Computed values

RPBE against the same mixture relaxed again run on ScHf3N4 (#221), compare: mixture finished: energy above the competing-phase mixture (RPBE) = 1 meV per atom